| formula | space group | method | hole effective mass perpendicular to the bc plane [mₑ] |
|---|---|---|---|
| Fr2SiB4O9 | C2 | r2SCAN meta-GGA | 5.6 |